First-principles data

formula & space group & case & method & result \\
\hline
CeHf7O16 & P-1, triclinic & hole transport & r2SCAN+SOC & 300 K Seebeck coefficient when doped to 1e+18 carriers per cubic centimeter 691 uV/K; 300 K Seebeck coefficient when doped to 1e+19 carriers per cubic centimeter 493 uV/K; 300 K Seebeck coefficient when doped to 1e+20 carriers per cubic centimeter 294 uV/K; 300 K Seebeck coefficient when doped to 1e+21 carriers per cubic centimeter 84 uV/K \\
Y3Cu2In9 & Immm & - & r2SCAN meta-GGA & imaginary dielectric function ε2 (interband only) at 3 eV 18; imaginary dielectric function ε2 (interband only) at 5 eV 5.6 \\
Tl2US2F2 & C2/m, monoclinic & - & r2SCAN+rVV10 & μ_0M_s 0.14 T \\
DyCoO3 (dysprosium cobaltite) & Pnma, orthorhombic & at T = 300 K & r2SCAN+U & 50% quantile of the κL-weighted phonon frequency distribution 70 1/cm; 90% quantile of the κL-weighted phonon frequency distribution 248 1/cm \\